## Na2PuZrTe4 (sodium plutonium zirconium telluride) [P2/m]
r2SCAN+rVV10 results
average Bader charge of Na: 0.85 e
average Bader charge of Pu: 1.50 e
average Bader charge of Zr: 1.71 e
average Bader charge of Te: -1.23 e